First-principles data

Q: What does r2SCAN+rVV10 shifted to the HSE06 gap give for monoclinic CsAgHfS3 (cesium silver hafnium sulfide) (P21/m, No. 11)?
A: The refractive index at 589 nm for light polarized at 19° to a is 2.42, the real part of the refractive index for E ∥ b at 589 nm is 2.69 and the refractive index at 589 nm at 42° to the c axis is 2.71.

Task: estimate the r2SCAN+rVV10 shifted to the HSE06 gap result for tetragonal LaCmO2Br2 (P4mm, No. 99).
Answer: ordinary-ray index of refraction at a wavelength of 589 nm 2.15 and real part of the refractive index for E ∥ c at 589 nm 2.10

Task: estimate the r2SCAN shifted to the HSE06 gap result for monoclinic Ag3In2(AsO4)3 (C2/c, No. 15).
Answer: refractive index approximately perpendicular to (001) at a wavelength of 589 nm 1.94, real part of the refractive index for E ∥ b at 589 nm 1.97 and refractive index at 589 nm for light polarized at 3° to a 2.00

Task: estimate the r2SCAN shifted to the HSE06 gap result for monoclinic Ag3TaO4 (silver tantalum oxide) (C2/c, No. 15).
Answer: refractive index n at 589 nm for polarisation normal to (100) 2.26, real part of the refractive index for E ∥ b at 589 nm 2.32 and real part of the refractive index for E ∥ c at 589 nm 2.42

Q: What does r2SCAN shifted to the HSE06 gap give for tetragonal AgMgVO4 (silver magnesium vanadium oxide) (I-4, No. 82)?
A: The ordinary-ray index of refraction at a wavelength of 589 nm is 1.92 and the real part of the refractive index for E ∥ c at 589 nm is 1.96.

Task: estimate the r2SCAN+rVV10 shifted to the HSE06 gap result for monoclinic RbNpSnTe3 (rubidium neptunium tin telluride) (P21/m, No. 11).
Answer: refractive index at 589 nm at 18° to the c axis 2.87, refractive index at 589 nm for light polarized at 37° to a 3.31 and real part of the refractive index for E ∥ b at 589 nm 4.30

Q: What does r2SCAN+rVV10 shifted to the HSE06 gap give for orthorhombic PaBr2Cl2 (Cmmm, No. 65)?
A: The refractive index na at 589 nm is 1.81, the real part of the refractive index for E ∥ b at 589 nm is 1.90 and the real part of the refractive index for E ∥ c at 589 nm is 2.09.

Q: What does r2SCAN+rVV10 shifted to the HSE06 gap give for orthorhombic Na5TaS4Cl2 (Amm2, No. 38)?
A: The refractive index na at 589 nm is 1.95, the real part of the refractive index for E ∥ b at 589 nm is 1.99 and the real part of the refractive index for E ∥ c at 589 nm is 2.00.

Task: estimate the r2SCAN+rVV10 shifted to the HSE06 gap result for RbNa2BiCl6 (R3).
Answer: ordinary-ray index of refraction at a wavelength of 589 nm 1.83 and real part of the refractive index for E ∥ c at 589 nm 1.82

Q: What does r2SCAN shifted to the HSE06 gap give for GaTaO4 (C2/m)?
A: The real part of the refractive index for E ∥ b at 589 nm is 1.95, the refractive index na at 589 nm is 1.99 and the refractive index along c* at a wavelength of 589 nm is 2.00.

Q: What does r2SCAN shifted to the HSE06 gap give for SrMgP3O2N5 (P21/c)?
A: The real part of the refractive index for E ∥ b at 589 nm is 1.88, the refractive index at 589 nm at 12° to the c axis is 1.89 and the refractive index at 589 nm for light polarized at 16° to a is 1.91.

Q: What does r2SCAN+U shifted to the HSE06 gap give for trigonal LiMnFeF6 (lithium manganese iron fluoride) (P321, No. 150)?
A: The ordinary-ray index of refraction at a wavelength of 589 nm is 1.62 and the real part of the refractive index for E ∥ c at 589 nm is 1.61.

Task: estimate the r2SCAN shifted to the HSE06 gap result for orthorhombic Na2CuF5 (sodium copper fluoride) (Imm2, No. 44).
Answer: refractive index na at 589 nm 1.66, real part of the refractive index for E ∥ b at 589 nm 1.48 and real part of the refractive index for E ∥ c at 589 nm 1.49

Task: estimate the r2SCAN shifted to the HSE06 gap result for Bi2Cu(SeO3)4 (P21/c).
Answer: real part of the refractive index for E ∥ b at 589 nm 1.95, refractive index at 589 nm at 13° to the c axis 1.97 and refractive index at 589 nm for light polarized at 18° to a 1.99

Q: What does r2SCAN+rVV10 shifted to the HSE06 gap give for RbKSnS3 (P-1)?
A: The refractive index at 589 nm for light polarized at 12° to a is 2.00, the refractive index at 589 nm at 33° to the c axis is 2.11 and the principal refractive index at 589 nm (33° from b) is 2.12.

Q: What does r2SCAN shifted to the HSE06 gap give for Tl2SrCr2O8 (R-3m)?
A: The ordinary-ray index of refraction at a wavelength of 589 nm is 2.33 and the real part of the refractive index for E ∥ c at 589 nm is 2.31.